| Compound | Symmetry | Case | Method | Remark | Result |
|---|---|---|---|---|---|
| CaLi4P2 | R-3m | - | r2SCAN+SOC | - | ΔEf -0.97 eV per atom |
| Na2CeCrSe4 | P2/m | - | r2SCAN | - | magnetisation μ0M 0.24 T; spin polarization at the Fermi level 100 % |
| CsK2Ag2Cl7 | I4/mmm | - | r2SCAN+rVV10 | - | λ at the reflectance dip 410 nm; minimum reflectance of the dip 1 % |
| Ni70Si30 metallic glass (at.%) | - | - | r2SCAN | a learned potential made the glass; this method failed its lab check | total thermal conductivity at 100 K 2.63 W/mK; total thermal conductivity at 150 K 3.80 W/mK; total thermal conductivity at 200 K 4.89 W/mK; total thermal conductivity at 250 K 5.95 W/mK; total thermal conductivity at 400 K 9.06 W/mK; total thermal conductivity at 500 K 11.1 W/mK |
| CaFe5As3 | P2_1/m | - | r2SCAN | - | CIELAB lightness 74; a* 0.00; CIE b* 3; CIE 1976 a,b chroma 3 |
| KBi2 | Fd-3m | - | r2SCAN+rVV10 | - | average phonon frequency of the K atoms 92 cm^-1; average phonon frequency of the Bi atoms 57 cm^-1 |
| La5Y2In4 | P2/m | - | r2SCAN | - | second-order elastic constant C44 18.0 GPa; second-order elastic constant C55 21.0 GPa; second-order elastic constant C66 25.0 GPa; second-order elastic constant C15 2.9 GPa; second-order elastic constant C25 2.4 GPa; second-order elastic constant C35 4.0 GPa |
| SrIr2Al9 | P6/mmm | - | r2SCAN | - | rigidity modulus 57.6 GPa; E-modulus 143 GPa; Poisson ratio 0.24; theoretical density 5.18 g/cm³; bulk modulus 92.7 GPa; AU 0.14 |
| tetragonal K2HgO2(110) deposited on trigonal La2O2Se(0001) | - | - | r2SCAN+rVV10 with HSE06 band edges | - | Ev(film) - Ev(substrate) -1.51 eV; Ec(film) - Ec(substrate) -1.48 eV |
| Mg4Ag15In | P4/mmm | - | r2SCAN | - | unscreened free-electron (Drude) plasma energy 7.82 eV; minimum principal-axis bare plasma energy ħω_p,min 7.50 eV; lowest plasmon energy 7.29 eV; localised surface plasmon Q factor (−ε1/ε2) for 633 nm light 5.1; αs (opaque sample) 14 %; visible light transmission (VLT) through a 10 nm film 53 % |
| K2MnCr2S6 | C2/m | - | r2SCAN | - | second-order elastic constant C11 115 GPa; second-order elastic constant C12 28.7 GPa; second-order elastic constant C13 22.1 GPa; second-order elastic constant C22 116 GPa; second-order elastic constant C23 22.2 GPa; second-order elastic constant C33 74.4 GPa |
| ZrVMo | Imma | - | HSE06 | - | DOS within ~0.2 eV of EF 0.885 states/eV per atom |
| SrBi4S7 | Cm | - | r2SCAN+rVV10 | - | calculated Eg (direct) 1.45 eV; calculated fundamental gap including spin–orbit effects 0.74 eV |
| MnFe3PtNi3 | Imm2 | Zn_Ni (site 2 of 3), 16.7% Zn | PBEsol+DMFT | - | largest local d moment surviving at long times in the paramagnet 3.101 μB; maximum instantaneous local moment of a d shell 3.375 μB |
| trigonal MgCl2(0001) deposited on orthorhombic Rb2PtS2(011) | - | - | r2SCAN+rVV10 with HSE06 band edges | - | Ev(film) - Ev(substrate) -5.64 eV; Ec(film) - Ec(substrate) -1.05 eV |
| single-layer InSe supported on ZrTe2 | - | - | r2SCAN+rVV10 with HSE06 band edges | this method failed a lab check: a barrier's change between two contacts, against spectra | Schottky barrier to the conduction band 0.959 eV; Schottky barrier to the valence band 1.453 eV |